Computed values

Task: estimate the r2SCAN result for Y4PdSn3 (Pmm2, no. 25).
Answer: Fermi-level DOS including spin-orbit effects 0.62 per eV per atom